Formula; Space group; Theory; Result; measured
Co5Mn3Te8; P-4m2; r²SCAN; "volumetric mass density 5.46 g/cm3; energy above the convex hull of competing phases 95 meV per atom; cohesive energy (E_coh) 3.42 eV/atom"; -
VCsBr₃; P6₃/mmc, No. 194; r2SCAN+U; "largest atom-resolved magnetic moment 2.56 Bohr magnetons; saturation magnetisation μ_0M_s 0.00 T; energy gain of the FM state over the most stable alternative spin configuration -78 meV per magnetic atom"; ordered moment = 1.87 μB (CsNiCl3 type, for V, neutron diffraction)
SrYHg2; Fm-3m; r²SCAN; ΔH_f -0.53 eV/atom; -
HgCr2O4; Fd-3m; r2SCAN+U; ΔH_f -1.82 eV/atom; -
Ir₄Ba₃Ge₄; I4̄3m, No. 217; r2SCAN+rVV10; magnetic moment per atom 0.00 Bohr magnetons per atom; -
AlPdO₂; R3̄m, No. 166; r²SCAN; ΔH_f -2.23 eV/atom; -
Mo3Ag; Cmmm; r²SCAN; "density of electronic states g(E) within roughly 0.2 eV on either side of the Fermi level 0.628 states/eV per atom; Fermi velocity averaged over the Fermi surface 6.012 10⁵ m/s; Voigt–Reuss–Hill shear modulus 60.07 GPa; E_VRH 164.5 GPa; intraband plasma frequency ω_p (isotropic average) 6.561 eV; direction-averaged ρλ 8.128 10⁻¹⁶ Ω m²"; -
zinc-blende AlAs; -; r²SCAN; ΔH_f -0.63 eV/atom; formation enthalpy = -27.8 kcal/mol (298 K)